Calculated properties

[r2SCAN meta-GGA] Ni7InAs2 (I4/mmm): unit cell volume = 259.0 Å³, number of atoms in the cell = 20
[r²SCANh] Bi3NaO4Cl2 (Amm2): unit cell volume (20 atoms) = 367.8 Å³
[MACE-MPA-0 (machine-learned potential)] ordered Hf0.5Ti0.5Se2 (R-3m): unit cell volume (hexagonal axes) = 375.1 Å³, number of atoms in the cell = 18
[r²SCAN+rVV10] Ca5Y3Te8 (P4/mmm): conventional cell volume (Z = 1) = 489.4 Å³, volume per atom = 30.59 Å³
[r2SCAN meta-GGA] Cu3Ni2Ba (Cmcm): unit-cell volume (Z = 4) = 395.3 Å³, volume per atom = 16.47 Å³
[GGA-PBEsol] VAg3Se4 (P-43m): unit cell volume (Z = 1) = 220.2 Å³
[r2SCAN meta-GGA] Hf4NaN5 (Immm): volume of the conventional unit cell = 234.0 Å³, number of formula units Z = 2
[GGA-PBEsol] GaInAs2 (Cm): conventional cell volume = 203.4 Å³, number of formula units Z = 2, volume per atom = 25.42 Å³
[MACE-MPA-0 (machine-learned potential)] Sr4PdAu3 (Pmm2): unit cell volume (Z = 1) = 238.1 Å³
[WC] purple plague (Al2Au): unit cell volume (Z = 4) = 220.2 Å³
[r²SCAN+D4] CdBi2O4 (C2/m): cell volume V = 230.3 Å³, number of atoms in the cell = 14
[r2SCAN meta-GGA] Pd2NaRb3H4 (P2_1/m): cell volume = 432.0 Å³, number of formula units Z = 2
[GGA-PBEsol] Cu7Mo6 (R-3m): unit cell volume (hexagonal axes) = 507.8 Å³, number of formula units Z = 3
[rev-vdW-DF2] Bi2PbTe4 (R3m): volume of the unit cell (hexagonal axes) = 732.8 Å³, number of formula units Z = 3
[vdW-DF-cx] BSe (R3m): cell volume (hexagonal axes) = 193.9 Å³, number of formula units Z = 6
[MACE-MPA-0 (machine-learned potential)] GeMg4O5 (I4/mmm): cell volume V = 215.2 Å³, number of formula units Z = 2
[GGA-PBE] Tm5Co2Sb (I4/mcm): unit cell volume = 745.3 Å³, number of atoms in the cell = 32
[PET-OMat-S (machine-learned potential)] L12 Al3Ti (Pm-3m): unit cell volume (4 atoms) = 63.00 Å³
[MS2] 3C-SiC: volume of the conventional unit cell = 83.00 Å³, number of formula units Z = 4
[HSE06 hybrid DFT] AuNi4 (C2/m): unit cell volume (Z = 2) = 129.9 Å³
[r2SCAN meta-GGA] PtK2I4 (P4/mmm): cell volume V = 298.3 Å³, number of atoms in the cell = 7, volume per atom = 42.61 Å³
[r2SCAN meta-GGA] InPtLu (P-62m): volume of the unit cell = 186.8 Å³, number of atoms in the cell = 9
[r2SCAN meta-GGA] USr2BaO6 (Pc): unit cell volume = 336.4 Å³, number of formula units Z = 2
[r2SCAN meta-GGA] TiBiO3 (R-3c): volume of the conventional unit cell (hexagonal axes) = 362.9 Å³, number of atoms in the cell = 30